{"formula": "Cd2HgCl6", "sg": "No. 12", "xc": "PBEsol+D3(BJ)", "hole mass (harmonic mean over directions) [m_e]": 1.544}
{"formula": "CdTe", "case": "+1.5% [001] uniaxial strain", "xc": "PBE", "hole mass (harmonic mean over directions) [m_e]": 0.131, "energy relative to the unstrained cell [meV/atom]": 0.577, "uniaxial stress, positive in tension [GPa]": 0.356, "measured": "unstrained CdTe (F-43m): hole mass = 0.72 m_e"}